Computed values

| crystal | symmetry | method | result |
|---|---|---|---|
| Se4TeZn5 | #119 | PET-MAD-S 1.6 (machine-learned potential) | unit cell volume 476.6 Å³; number of formula units Z 2 |
| Au2InSb | #123 | PET-MAD-S 1.6 (machine-learned potential) | unit cell volume (4 atoms) 92.16 Å³; volume per atom 23.04 Å³ |